## CuLaSe2 (space group P2_1/c)
DFT-HSE06 results
high-frequency dielectric constant: 8.28
refractive index: 2.88
birefringence magnitude: 0.117
sub-gap reflectivity R: 0.235
electronic contribution to the polarizability: 15.8 Å³ per formula unit

## RhCoSrO6 (space group P1)
DFT-HSE06 results
high-frequency dielectric constant: 9.15
refractive index: 3.02
birefringence magnitude: 1.536
sub-gap reflectivity R: 0.253
electronic contribution to the polarizability: 20.4 Å³ per formula unit

## V3MgO8 (space group Cm)
r²SCAN+U and HSE06 results
remark: has imaginary modes
high-frequency dielectric constant: 5.60
refractive index: 2.37
birefringence magnitude: 0.260
sub-gap reflectivity R: 0.165
electronic contribution to the polarizability: 19.8 Å³ per formula unit
wavenumber of the highest-lying longitudinal polar phonon: 1070 cm-1

## MoHoSr2O6 (space group P2_1/c)
DFT-HSE06 results
high-frequency dielectric constant: 4.51
refractive index: 2.12
birefringence magnitude: 0.044
sub-gap reflectivity R: 0.129
electronic contribution to the polarizability: 17.8 Å³ per formula unit

## Nb3CuO8 (space group P2_1/c)
DFT-r2SCAN results
high-frequency dielectric constant: 8.60
ionic dielectric constant: 32.4
refractive index: 2.93
birefringence magnitude: 0.301
sub-gap reflectivity R: 0.241
electronic contribution to the polarizability: 23.7 Å³ per formula unit

## MoW3Se4S4 (space group P-6m2)
DFT-HSE06 results
high-frequency dielectric constant: 11.2
refractive index: 3.34
birefringence magnitude: 1.340
sub-gap reflectivity R: 0.291
electronic contribution to the polarizability: 42.8 Å³ per formula unit

## MoW3S8 (space group P-6m2)
r²SCAN and r²SCAN+rVV10 results
high-frequency dielectric constant: 10.9
ionic dielectric constant: 0.04
refractive index: 3.30
birefringence magnitude: 1.342
sub-gap reflectivity R: 0.287
electronic contribution to the polarizability: 39.8 Å³ per formula unit

## CaCuAs (space group P63/mmc)
DFT-HSE06 results
high-frequency dielectric constant: 10.9
refractive index: 3.31
birefringence magnitude: 0.337
sub-gap reflectivity R: 0.287
electronic contribution to the polarizability: 10.9 Å³ per formula unit